Ag₂CdSnSe₂S₂ (101) (space group Fmm2, No. 42), terminated by S over CdSn, from the bulk band edges | r2SCAN+rVV10 | surface EA 6.6 eV
Pb5Bi2S8 (space group Cmcm) | r2SCAN+rVV10 | net magnetic moment μ 0.0 μB/atom
ordered Mg₀.₄Cd₀.₆Se (space group I4̄m2, No. 119), selenium monovacancy, 2c site (0, 0.5, 0.25), most favorable growth conditions for this defect | r2SCAN+rVV10 with HSE06 band edges | defect formation energy at the valence band maximum (q = +2) -0.64 eV | defect formation energy at the valence band maximum (q = 0) 1.46 eV | defect formation energy at the valence band maximum (q = -1) 3.89 eV | defect formation energy at the valence band maximum (q = -2) 6.44 eV
Ti2MnAl3 (space group P63/mmc) | r²SCAN | zz component of the Ti electric-field-gradient tensor in its principal axis system 0.58 ×10²¹ V/m² | quadrupole asymmetry parameter for titanium 0.92 | absolute value of the nuclear quadrupole coupling constant of titanium 3.44 MHz | position of the highest-frequency peak in the titanium NQR spectrum 0.670 MHz | zz component of the Mn electric-field-gradient tensor in its principal axis system 1.01 ×10²¹ V/m² | quadrupole asymmetry parameter for manganese 0.62
Ca₃Cu₂In₇ (space group R3̄m, No. 166) | r²SCAN | formation enthalpy -0.3 eV atom⁻¹
Mo₂IrO₆ (space group P3̄m1, No. 164), external pressure of 10 GPa | r2SCAN+SOC (remark: not the ground state) | net magnetic moment μ 0.4 μB/atom
Ba₂Pt₆GaSn (space group C2/m, No. 12), recoil-free γ-ray resonance absorption by tin-119 | r²SCAN | Sn isomer shift δ (vs. CaSnO₃ or SnO₂) 1.52 mm/s | quadrupole splitting (QS) at the Sn site 1.36 mm/s | zz component of the Sn electric-field-gradient tensor in its principal axis system -16.4 ×10²¹ V/m² | quadrupole asymmetry parameter for tin 0.04
ordered LiTlS₀.₅Te₁.₅ (space group C2, No. 5) | rev-vdW-DF2 | lowest zone-center optical phonon frequency (negative if imaginary) 37.76 cm^-1